## tetragonal W2CoNiAl4 (space group P4/mmm)
r²SCAN results
reflectance R at λ = 589 nm: 64.01 %
n(589 nm): 3.439
Im(ñ) at 589 nm: 4.304
n(193 nm): 1.919
Im(ñ) at 193 nm: 2.032

## trigonal CaMgCu2As2 (space group P-3m1), lattice parameters set to CaMgCu2P2 values
GGA-PBEsol results
reflectance R at λ = 589 nm: 49.32 %
n(589 nm): 4.536
Im(ñ) at 589 nm: 2.270
n(193 nm): 1.433
Im(ñ) at 193 nm: 1.969

## tetragonal Mn2RuGaN (space group P4/mmm)
rMS-RPBEl results
reflectance R at λ = 589 nm: 49.59 %
n(589 nm): 3.232
Im(ñ) at 589 nm: 2.781
n(193 nm): 1.388
Im(ñ) at 193 nm: 2.473

## tetragonal GeMg4O5 (space group I4/mmm)
HLE17 results
remark: doubtful
reflectance R at λ = 589 nm: 13.24 %

## B3N2P (space group Fmm2), at 3 GPa
rev-vdW-DF2 results
reflectance R at λ = 589 nm: 35.70 %
n(589 nm): 3.955
Im(ñ) at 589 nm: 0.227
n(193 nm): 1.766
Im(ñ) at 193 nm: 0.798

## orthorhombic TaCoNi2 (space group Amm2), +1.5% biaxial strain parallel to (001)
r²SCAN results
reflectance R at λ = 589 nm: 60.16 %
n(589 nm): 4.764
Im(ñ) at 589 nm: 3.822
n(193 nm): 1.197
Im(ñ) at 193 nm: 2.489